Simulation summary

With r2SCAN+U, we obtain for CoF₂ [P4₂/mnm] a unit cell volume (6 atoms) of 70.14 Å³. Calculations on fcc Ni with r2SCAN+rVV10 yield a unit cell volume (4 atoms) of 41.64 Å³ and a volume per atom of 10.41 Å³. Calculations on NbTi₅C₆ [C2/m] with r2SCAN meta-GGA yield a unit cell volume of 247.9 Å³ and a number of formula units Z of 2. Calculations on AlCu [R-3m] with MACE-MPA-0 (machine-learned potential) yield a unit cell volume (hexagonal axes, Z = 3) of 82.05 Å³. With r2SCAN+rVV10, we obtain for ordered Hg₀.₅Zn₀.₅Se [I-42d] a unit cell volume (16 atoms) of 406.7 Å³. Calculations on Ca₄RuO₆ [R-3c] with r2SCAN meta-GGA yield a unit cell volume (hexagonal axes) of 838.2 Å³, a number of formula units Z of 6 and a volume per atom of 12.70 Å³. Calculations on Hg₂Mg₄SeTe₅ [P3m1] with HSE06 hybrid DFT yield a unit cell volume of 395.5 Å³ and a number of formula units Z of 1. With r2SCAN+rVV10, we obtain for Cu₄(SO₄)Te [P1] a unit cell volume (Z = 2) of 258.0 Å³. Calculations on InAsTe3 [P21/c] with HSE06 hybrid DFT yield a unit cell volume of 734.6 Å³, a number of atoms in the cell of 20 and a volume per atom of 36.73 Å³. With PET-OMat-S (machine-learned potential), we obtain for CdMg₅S₆ [P3m1] a unit cell volume (Z = 1) of 283.2 Å³. Calculations on Sr2CaAg3 [P-3m1] with r2SCAN meta-GGA yield a unit cell volume of 337.5 Å³ and a number of atoms in the cell of 12. With DFT-LDA, we obtain for La2SnN [R-3m] a unit cell volume (hexagonal axes) of 285.6 Å³ and a number of formula units Z of 3. With SOGGA, we obtain for InSbTe₂ [C2/m] a unit cell volume (Z = 4) of 568.7 Å³ and a volume per atom of 35.54 Å³. Calculations on Ta₄Nb₄Ru [C2/m] with r2SCAN meta-GGA yield a unit cell volume (18 atoms) of 312.8 Å³. Calculations on ordered In₀.₇₅Ga₀.₂₅N [Pmn2₁] with HSE06+D3 yield a unit cell volume of 223.7 Å³, a number of atoms in the cell of 16 and a volume per atom of 13.98 Å³. With r2SCAN meta-GGA, we obtain for C40 TaGe₂ a unit cell volume of 144.4 Å³ and a number of atoms in the cell of 9. With r2SCAN+rVV10, we obtain for Sm₂Hg₂W₃O₁₂(SeO₄) [P1] a unit cell volume (Z = 1) of 374.9 Å³. Calculations on VSn₃S₈ [R-3m] with PET-OMat-S (machine-learned potential) yield a unit cell volume (hexagonal axes, 36 atoms) of 841.4 Å³ and a volume per atom of 23.37 Å³. With HSE06 hybrid DFT, we obtain for diamond-cubic Ge [Fd-3m] a unit cell volume of 183.7 Å³ and a number of atoms in the cell of 8. Calculations on Mn₉Fe₃Co₂Ge₂ [Pm] with MACE-MPA-0 (machine-learned potential) yield a unit cell volume (16 atoms) of 188.8 Å³. With r2SCAN meta-GGA, we obtain for TiO₂ [P4₂/nmc] a unit cell volume (6 atoms) of 59.01 Å³ and a volume per atom of 9.835 Å³. With DFT-LDA, we obtain for SnAt₂ [R-3m] a unit cell volume (hexagonal axes) of 734.7 Å³ and a number of formula units Z of 6. With r2SCAN meta-GGA, we obtain for La₃ZrN₄ [C2/c] a unit cell volume of 529.0 Å³ and a number of formula units Z of 4. Calculations on LaHgHfP₃ [P2₁/m] with r2SCAN+D3(BJ) yield a unit cell volume (12 atoms) of 256.5 Å³ and a volume per atom of 21.37 Å³.